Simulation summary

Compound; Symmetry; Theory; Remark; Result
WCr2PtN; P4/mmm; DFT (r2SCAN); -; unit cell volume (Z = 1) 62.77 Å³
LiHAs2O6; R32; PBE+D3; -; unit cell volume (hexagonal axes, 30 atoms) 253.3 Å³
Mo3InO9; P6mm, hexagonal; DFT (PBEsol); -; "unit cell volume (13 atoms) 182.7 Å³; volume per atom 14.05 Å³"
LTP (LiTi2(PO4)3); R-3c, rhombohedral; r2SCAN+rVV10; -; "unit cell volume (hexagonal axes) 1301 Å³; number of formula units Z 6"
Pd6As; P4/mmm, tetragonal; DFT (r2SCAN); -; "unit cell volume 109.3 Å³; number of atoms in the cell 7"
BaAuO2; R-3m, rhombohedral; SevenNet-0 (machine-learned potential); doubtful: it relaxed to a cell whose proportions differ from the given one's by over 8%; unit cell volume (hexagonal axes, Z = 3) 293.7 Å³
BaAg2; Imma, orthorhombic; DFT (r2SCAN); -; "unit cell volume 341.4 Å³; number of atoms in the cell 12; volume per atom 28.45 Å³"
Ba2NiMoS6; Fm-3m, cubic; DFT (PBEsol); -; unit cell volume (Z = 4) 822.3 Å³
titanium(III) oxide chloride (TiOCl); Pmmn, orthorhombic; DFT (LDA); -; unit cell volume (Z = 2) 90.96 Å³
SrCa5Cd2O8; Cmmm, orthorhombic; DFT (r2SCAN); -; "unit cell volume 447.0 Å³; number of atoms in the cell 32"
TiNi5; C2/m, monoclinic; PET-OMat-S (machine-learned potential); -; unit cell volume (12 atoms) 136.9 Å³
FeCoPdNi; Pmm2, orthorhombic; EAM (force field); -; unit cell volume (Z = 3) 147.3 Å³
Rb2CuP; Cmcm; DFT (PBE); -; "unit cell volume 484.2 Å³; number of atoms in the cell 16; volume per atom 30.26 Å³"
CuPtCl5; C2/c, monoclinic; r2SCAN+U+rVV10; -; "unit cell volume 648.2 Å³; number of formula units Z 4"
HfRh2Cu; P4/mmm; TPSS; -; "unit cell volume 58.27 Å³; number of atoms in the cell 4"
Bi3GaBr3; Pm-3m, cubic; DFT (PBE); -; unit cell volume (Z = 1) 232.3 Å³